RuO₂ (ruthenia) in P4₂/mnm, tetragonal | AM05 | density of electronic states g(E) within roughly 0.4 eV on either side of the Fermi level 0.708 states/eV per atom